Simulation summary

mBEEF gives CuSO$_4$ (C2/c, no. 15) a net magnetic moment μ of 0.2 μB/atom.
HSE06 hybrid DFT gives CsAg (Pm$\bar{3}$m, no. 221) a calculated energy band gap of 0.0 eV.